Simulation summary

We ran r²SCAN on HgMg3Te4 (Amm2) (-2% uniaxial strain along [001]) and found that its lowest zone-centre optic mode frequency (negative when imaginary) is 24.84 cm⁻¹, its one-third of the trace of the high-frequency dielectric tensor is 6.387 and its mean long-wavelength refractive index is 2.527.
When Heusler InCu2Sc (-1% biaxial strain parallel to (001)) is calculated with PBEsol, the lowest zone-centre optic mode frequency (negative when imaginary) is 120.4 cm⁻¹.
We ran r2SCAN+D3(BJ) on Bi2In2Se5 (P-3m1, #164) (-4.5% biaxial strain parallel to (0001), zero out-of-plane strain) and found that its lowest zone-centre optic mode frequency (negative when imaginary) is 33.68 cm⁻¹.
When AlPtGe (F-43m, #216) (cell parameters taken from PtAlSn) is calculated with HSE06, the lowest zone-centre optic mode frequency (negative when imaginary) is 124.2 cm⁻¹.
When ZrTiGe2Si2 (F222, #22) is calculated with PBEsol, the lowest zone-centre optic mode frequency (negative when imaginary) is 113.5 cm⁻¹, the electron-phonon coupling strength λ is 0.339 and the electron mean free path (EMFP) at 300 K is 9.947 nm.
When Sn2Ge9Si (P3m1, #156) is calculated with GFN1-xTB (tight binding), the lowest zone-centre optic mode frequency (negative when imaginary) is 24.18 cm⁻¹.
We ran PET-OMat-S (machine-learned potential) on PbInPt (P4/nmm, #129) and found that its lowest zone-centre optic mode frequency (negative when imaginary) is 46.86 cm⁻¹.
When AlYF6 (Fm-3m, #225) is calculated with PBEsol, the lowest zone-centre optic mode frequency (negative when imaginary) is 16.08 cm⁻¹, the one-third of the trace of the high-frequency dielectric tensor is 1.975, the mean long-wavelength refractive index is 1.405 and the optical birefringence (extraordinary minus ordinary) is 0.000.
When Ru2SrO6 (P-31m, #162) (-0.8% biaxial strain parallel to (10-10)) is calculated with r²SCAN, the lowest zone-centre optic mode frequency (negative when imaginary) is 102.4 cm⁻¹.
When NS (P21/c) (at 6 GPa) is calculated with rev-vdW-DF2 (remark: doubtful: a label or description may not fit the structure that was computed), the lowest zone-centre optic mode frequency (negative when imaginary) is 136.8 cm⁻¹.
When In2Al2N3P (Cm) (+0.5% uniaxial strain along [001]) is calculated with r²SCAN, the lowest zone-centre optic mode frequency (negative when imaginary) is 90.94 cm⁻¹.
We ran SevenNet-l3i5 (machine-learned potential) on CdPt6Fe (P4/mmm, #123) and found that its lowest zone-centre optic mode frequency (negative when imaginary) is 79.97 cm⁻¹.
We ran PBEsol on BiNbO5 (P4/n, #85) and found that its lowest zone-centre optic mode frequency (negative when imaginary) is 29.11 cm⁻¹.
When CdMgGe2P4 (I-4, #82) is calculated with PBEsol, the lowest zone-centre optic mode frequency (negative when imaginary) is 74.31 cm⁻¹, the one-third of the trace of the high-frequency dielectric tensor is 11.12, the mean κ_lat (T = 300 K) is 11.59 W/(m K), the 300 K lattice thermal conductivity (LTC) transverse to the c axis is 11.78 W/(m K), the phonon thermal conductivity along the c-axis at 300 K is 11.22 W/(m K) and the Tr(κL)/3 at 300 K with zero isotopic mass variance is 12.08 W/(m K).
We ran r²SCAN on BaSi2 (barium disilicide) (P6/mmm, #191) (-3% biaxial strain parallel to (11-20), zero out-of-plane strain) and found that its lowest zone-centre optic mode frequency (negative when imaginary) is -73.86 cm⁻¹.
We ran GFN1-xTB (tight binding) on GeSi11 (P-4m2, #115) and found that its lowest zone-centre optic mode frequency (negative when imaginary) is 75.14 cm⁻¹.
When InLaAgSr (P4mm, #99) is calculated with PBEsol, the lowest zone-centre optic mode frequency (negative when imaginary) is 73.37 cm⁻¹.
We ran PBEsol on GaIrTaLi (F-43m, #216) and found that its lowest zone-centre optic mode frequency (negative when imaginary) is 170.6 cm⁻¹, its one-third of the trace of the high-frequency dielectric tensor is 20.18, its mean long-wavelength refractive index is 4.493 and its optical birefringence (extraordinary minus ordinary) is 0.000.
When Al5Ga2As5Sb2 (R3m, #160) is calculated with PET-OMat-S (machine-learned potential), the lowest zone-centre optic mode frequency (negative when imaginary) is 32.78 cm⁻¹, the mean κ_lat (T = 300 K) is 20.17 W/(m K), the 300 K lattice thermal conductivity (LTC) transverse to the c axis is 24.77 W/(m K), the phonon thermal conductivity along the c-axis at 300 K is 10.99 W/(m K) and the Tr(κL)/3 at 300 K with zero isotopic mass variance is 20.31 W/(m K).
We ran PET-OMat-S (machine-learned potential) on BiCo4In4Sb3 (P-43m, #215) and found that its lowest zone-centre optic mode frequency (negative when imaginary) is 61.01 cm⁻¹.
We ran r²SCAN on V2ZrHfGe2 (I4mm, #107) and found that its lowest zone-centre optic mode frequency (negative when imaginary) is 115.5 cm⁻¹.
When A15 IrMo3 (pressure: 7.5 GPa) is calculated with HSEsol, the lowest zone-centre optic mode frequency (negative when imaginary) is 87.95 cm⁻¹.
When Ti3S2Se2Te2 (P3m1, #156) is calculated with rVV10, the lowest zone-centre optic mode frequency (negative when imaginary) is 21.11 cm⁻¹.
When Ru2Si (Fm-3m, #225) is calculated with LDA, the lowest zone-centre optic mode frequency (negative when imaginary) is 194.7 cm⁻¹.
We ran MACE-MPA-0 (machine-learned potential) on InZn2Zr3 (P4/mmm, #123) and found that its lowest zone-centre optic mode frequency (negative when imaginary) is 73.27 cm⁻¹.
When GaInMn2 (P4/mmm, #123) is calculated with HSE06 (remark: doubtful), the lowest zone-centre optic mode frequency (negative when imaginary) is 75.20 cm⁻¹.
We ran HSE06 on Ru4VSc3 (P4/mmm, #123) and found that its lowest zone-centre optic mode frequency (negative when imaginary) is 74.82 cm⁻¹.
We ran MACE-MPA-0 (machine-learned potential) on GaCo2YCa (Imm2, #44) and found that its lowest zone-centre optic mode frequency (negative when imaginary) is 107.3 cm⁻¹.
We ran PBEsol on SiO2 (silicon dioxide) (I4/m, #87) and found that its lowest zone-centre optic mode frequency (negative when imaginary) is 229.3 cm⁻¹, its mean κ_lat (T = 300 K) is 51.16 W/(m K), its 300 K lattice thermal conductivity (LTC) transverse to the c axis is 35.62 W/(m K), its phonon thermal conductivity along the c-axis at 300 K is 82.25 W/(m K) and its Tr(κL)/3 at 300 K with zero isotopic mass variance is 51.68 W/(m K). Experimentally, SiO2 (amorphous, fused silica) has a thermal conductivity of 1.34 W/(m K) (298 K). Experimentally, SiO2 (quartz, P3121) has a thermal conductivity of 6.69 W/(m K) (single crystal, in the basal plane, approximate value). Experimentally, SiO2 (α-quartz, P3121) has a thermal conductivity of 12.1 W/(m K) (single crystal, along c).
When beta-oxalic acid (C2H2O4) (pressure: 1 GPa) is calculated with rVV10, the lowest zone-centre optic mode frequency (negative when imaginary) is 77.17 cm⁻¹.
When Pd5Fe2 (C2/c, #15) is calculated with MACE-MPA-0 (machine-learned potential), the lowest zone-centre optic mode frequency (negative when imaginary) is 75.63 cm⁻¹.
When Fe4VMg (F-43m, #216) (cell parameters taken from MgTiFe4) is calculated with PBEsol (remark: doubtful), the lowest zone-centre optic mode frequency (negative when imaginary) is 166.7 cm⁻¹.